Calculated properties

Zn₀.₆₂₅Cd₀.₃₇₅Te (P6₃mc, #186), random substitutional alloy by hybrid DFT (HSE06) => theoretical electronic band gap Eg with SOC included 1.72 eV, theoretical Eg bowing factor 0.35 eV
Y₂Rh₅InAl₂ (P4/mbm, #127) by DFT (r2SCAN) => abs. cross section per particle volume (small sphere in water, 400–700 nm) 20 μm²/μm³, abs. cross section per particle volume (small sphere in water, 700–1350 nm) 4.5 μm²/μm³
Na₃Ag₃W₂O₆F₆ (R3̄, #148) by DFT (r2SCAN) => theoretical direct band gap 3.03 eV, theoretical electronic band gap Eg with SOC included 2.72 eV
NaTl₂TiBr₆ (P1̄, #2) by r2SCAN+U+rVV10 => unsigned on-site spin magnetic moment (Ti, w/ SOC) 0.88 Bohr magnetons, total spin magnetization with SOC 1.00 μB per formula unit